Simulation summary

compound  space group  method  result
tetragonal tantalum nitride (TaN)  I4_1md  GGA-PBEsol  volume of the unit cell 85.25 Å³; number of formula units Z 4
monoclinic hafnium titanium oxide (Hf4TiO10)  C2/m  MACE-MPA-0 (machine-learned potential)  volume of the unit cell 317.9 Å³; number of formula units Z 2; volume per atom 10.60 Å³
monoclinic W2Y2La2CaO12  C2/m  r²SCAN  volume of the unit cell 541.5 Å³; number of atoms in the cell 38
alpha-cristobalite GeO2  -  GGA-PBEsol  volume of the unit cell (12 atoms) 178.2 Å³; volume per atom 14.85 Å³